When Ca2IrGaN (P4/mmm) is calculated with MACE-MPA-0 (machine-learned potential), the highest Gamma-point phonon wavenumber of the calculated cell is 705.3 1/cm.
We ran DD-RSH-CAM on In replacing Cd in orthorhombic mercury cadmium sulfide (HgCdS2) (Pna2_1, no. 33) and found that its (+1/0) CTL above the VBM is 1.69 eV and its (+1/0) CTL below the CBM is 0.00 eV.